Simulation summary

| Formula | Symmetry | Functional | Result |
|---|---|---|---|
| C4H18Cl3GdN6O8 | C2/c | r2SCAN+rVV10 | magnetic moment 7.00 μB/formula unit |
| Sn5Sb6 | No. 166 | DFT-r2SCAN | total spin moment per formula unit 0.00 μB |
| antiperovskite Fe3PtN | - | r2SCAN+rVV10 | net magnetic moment 8.72 μB per formula unit |
| Na4CaCd3Zr2O10 | No. 2 | DFT-HSE06 | net magnetic moment 0.00 μB/formula unit |